DFT results

Compound  Space group  System  Theory  Formation energy from the elements [eV atom⁻¹]
cubic Ru₂ZrGe  Fm-3m  -  r²SCAN+rVV10  -0.68
monoclinic Sn₄AsSeS₂  P2/m  -  r²SCAN+rVV10  -0.31
monoclinic Cd₃Mg₃TeS₃Se₂  Cm  -  DFT (r2SCAN)  -1.10
tetragonal CrPd₃Pt₁₂  P4/mmm  -  DFT (r2SCAN)  -0.11
Cu3Ag2Zn  Cmmm  -  DFT (r2SCAN)  0.05
orthorhombic GaAl₂B₂N₅  Imm2  -  PET-OMAD-S (machine-learned potential)  -1.02
rhombohedral Cs₃ThU₃Se₈  R-3m  -  r²SCAN+rVV10  -1.70
HfTaZr  I4mm  -  DFT (r2SCAN)  0.18
tetragonal HfIr₂Pt  P4/mmm  -  DFT (r2SCAN)  -0.94
orthorhombic CoRuAgCu  Pmm2  -  SevenNet-0 (machine-learned potential)  0.38
monoclinic RhCl₄F₆  P2₁/c  -  r²SCAN+rVV10  -1.05
Cs2NaLuAt6  Fm-3m  -  r²SCAN+rVV10  -1.39
trigonal LaYNi₂Ga₂  P-3m1  -  DFT (r2SCAN)  -0.57
monoclinic Rb₄Pb₉  P2₁/m  -  DFT (r2SCAN)  -0.28
trigonal Rb₃Y(AsO₄)₂  P-3m1  -  DFT (r2SCAN)  -2.21
orthorhombic SmScSe₃  Cmcm  -  DFT (r2SCAN)  -2.09
V3Si0.25Sb0.75  Pm-3n  random alloy  DFT (r2SCAN)  -0.33
orthorhombic Mg₃IrBi  Pmma  -  DFT (r2SCAN)  -0.26
Cs2SnF4  Cmcm  -  DFT (r2SCAN)  -2.75
monoclinic NbSi₃C₄  Cm  -  DFT (r2SCAN)  -0.04
orthorhombic CdNp₂F₁₁  Ibam  -  r²SCAN+U  -3.39
tetragonal Ni₅AlSb  P4/mmm  -  DFT (r2SCAN)  -0.27
orthorhombic MgGa₂Te₄  Aem2  -  DFT (PBEsol)  -0.42
ThSF2  Pmmn  -  DFT (PBEsol)  -3.36